Calculated properties

## copper vanadium sulfide (CuV2S4) (Fd-3m, cubic)
vdW-DF-cx results
Cu spin moment: 0.00 Bohr magnetons
V spin moment: 1.03 Bohr magnetons